When CaKPS₄ (P2₁/m) is calculated with HSE, the calculated energy band gap is 3.74 eV.
When Sc2Se (C2/m) is calculated with HSE, the calculated energy band gap is 0.00 eV.
We ran an optimally tuned hybrid with spin-orbit coupling on Ga2TeSe2 (I41md) and found that its calculated energy band gap is 2.81 eV.
We ran HSE on MnTi3Sn2(PO4)6 (R3) and found that its calculated energy band gap is 2.90 eV.
We ran HSE on Sr2Br3Cl (C2/m) and found that its calculated energy band gap is 5.76 eV.
When C12H8BrCuN2 (P-1) is calculated with r2SCAN+rVV10, the calculated energy band gap is 1.15 eV.
When Rb₂Zn(H₂P₂O₇)₂·2H₂O (P1̄) is calculated with HSE, the calculated energy band gap is 7.08 eV.
When NaFe2I8 (C2/m) is calculated with r2SCAN+U+rVV10, the calculated energy band gap is 0.00 eV.
We ran HSE on Na3Zn2AuO6 (C2/m) and found that its calculated energy band gap is 3.24 eV.
When UPdNaSe₃ (Cmcm) is calculated with HSE, the calculated energy band gap is 0.54 eV.
When Yb2GaPO6 (I4/m) is calculated with HSE, the calculated energy band gap is 0.35 eV.
When BiHf₂As (R3m) is calculated with r²SCAN, the calculated energy band gap is 0.00 eV.
We ran r2SCAN+rVV10 on C₇H₉N₃O₄ (P1̄) and found that its calculated energy band gap is 2.14 eV.
We ran PBEsol+DMFT on NiBiO4 (I41md) and found that its calculated energy band gap is 0.00 eV.
We ran PBEsol+DMFT on Ni6Co5Al (Immm) and found that its calculated energy band gap is 0.00 eV.
We ran DD-r2SCANH on Pb₂NaF₅ (I4/mmm) and found that its calculated energy band gap is 6.74 eV.
When Pd₂Ti₂La (Fmmm) is calculated with HSE, the calculated energy band gap is 0.00 eV.
When Au₂EuSrP₂ (Imm2) (lattice parameters set to SrCaAu₂P₂ values) is calculated with GGA-PBEsol, the calculated energy band gap is 0.00 eV.
When Bi₃SbS₆ (P2₁/m) is calculated with HSE, the calculated energy band gap is 1.85 eV.
We ran GGA-PBEsol on ordered Sr₁.₅Ca₀.₅Ga (P4/mmm) and found that its calculated energy band gap is 0.00 eV.
We ran PBE0 on BiAlB₂O₆ (C2) and found that its calculated energy band gap is 6.37 eV.
When AlGa₄BP₆ (P3m1) is calculated with evGW@r2SCAN, the calculated energy band gap is 1.73 eV.
We ran r²SCAN on FeZn2Al (I-4m2) and found that its calculated energy band gap is 0.00 eV.
When Ba4EuPt3O12 (C2/m) is calculated with HSE, the calculated energy band gap is 0.00 eV.